Calculations on trigonal Pd$_{2}$InTe$_{3}$ in P$\bar{3}$m1, no. 164 with r2SCAN+rVV10 yield a field gradient Vzz (In) of -3.30 ×10²¹ V/m², a field gradient's asymmetry (In) of 0.00, a quadrupole coupling size (In) of 61.6 MHz, a highest NQR line (In) of 10.3 MHz, a field gradient Vzz (Te) of -6.88 ×10²¹ V/m² and a field gradient's asymmetry (Te) of 0.18.